Simulation summary

La2Ir4ZnGe3 [P-4m2] by r2SCAN -> volume of the conventional unit cell (Z = 1) 186.2 Å³
Ti₅Ta₂Si₂N₁₀ [No. 164] by r2SCAN -> volume of the conventional unit cell 192.1 Å³, number of formula units Z 1